In2WO4 (C2), (001) surface / r2SCAN+rVV10 / surface energy γ 0.20 J/m2
LiBaLuO3 (Cmcm) / r2SCAN / density of states effective mass for electrons 0.66 m_0 / effective density of states for electrons at T = 300 K 1.4e+19 cm^-3 / energy separation to the next conduction band 0.68 eV / hole mass 2.6 m_0 / density of states effective mass of holes 2.9 m_0 / effective valence band density of states (300 K) 1.3e+20 cm^-3
In$_{2}$PdClBr$_{3}$ (Amm2, orthorhombic) / PBEsol / lowest ω$_{opt}$(Γ) (< 0 if imaginary) 35.58 cm⁻¹
Pb$_{2}$SnZnS$_{4}$ (Pm, monoclinic) / LDA / CBM effective mass 0.50 m_0